DFT results

Q: What does r2SCAN meta-GGA give for Ni$_2$SrB$_2$ (#139)?
A: The cell volume (Z = 2) is 137.5 Å³ and the volume per atom is 13.75 Å³.

Task: estimate the DFT (PBE) result for Cd2ZnTe3 (I-4m2).
Answer: conventional cell volume (Z = 2) 403.2 Å³

Q: What does PBEsol+SOC give for SnZnBa$_2$ (#225)?
A: The conventional cell volume is 551.3 Å³, the number of formula units Z is 4 and the volume per atom is 34.46 Å³.

Q: What does HSE06 hybrid DFT give for Ta$_2$Sr$_3$O$_8$ (#15)?
A: The unit-cell volume (52 atoms) is 796.1 Å³ and the volume per atom is 15.31 Å³.

Q: What does PET-MAD-S 1.6 (machine-learned potential) give for Lu$_2$YLa$_3$Se$_3$S$_3$ (#8)?
A: The unit-cell volume is 581.2 Å³ and the number of atoms in the cell is 24.

Q: What does r2SCAN+rVV10 give for B4N2PSb (R3m)?
A: The unit cell volume (hexagonal axes) is 256.1 Å³ and the number of formula units Z is 3.

Q: What does r2SCAN meta-GGA give for AlZn$_3$Pt$_4$ (#139)?
A: The cell volume V (16 atoms) is 226.9 Å³.

Task: estimate the r2SCAN meta-GGA result for BaSr2MgBi2O (I4mm).
Answer: cell volume 457.1 Å³ and number of formula units Z 2

Task: estimate the r2SCAN meta-GGA result for In$_2$Pd$_2$Rh$_4$C (#139).
Answer: volume of the conventional unit cell (Z = 2) 260.3 Å³

Task: estimate the PET-OMat-S (machine-learned potential) result for Y3Al (Pm-3m).
Answer: conventional cell volume (Z = 1) 109.3 Å³

Q: What does MACE-MPA-0 (machine-learned potential) give for ZrGe3O8 (P2/m)?
A: The unit cell volume (12 atoms) is 127.2 Å³.

Task: estimate the r2SCAN meta-GGA result for Co$_3$Ge$_2$Si (#1).
Answer: unit cell volume (24 atoms) 276.0 Å³ and volume per atom 11.50 Å³

Q: What does vdW-DF3-opt2 give for RbCaF3 (Pnma)?
A: The unit-cell volume (20 atoms) is 348.6 Å³.

Task: estimate the r2SCAN meta-GGA result for CuIrTi$_6$ (#210).
Answer: cell volume V 1000 Å³, number of formula units Z 8 and volume per atom 15.63 Å³

Task: estimate the r2SCAN meta-GGA result for Zn$_3$Ni$_5$ (#65).
Answer: volume of the conventional unit cell (Z = 2) 180.6 Å³

Q: What does PET-OMAD-S (machine-learned potential) give for B2 GaRh?
A: The unit cell volume (Z = 1) is 26.67 Å³.